DFT results

We ran r²SCAN on Lu2NiIrAl4 (Amm2) (1 + 1 superlattice) and found that its average distance between Ir and its 9 nearest neighbours is 2.667 Å.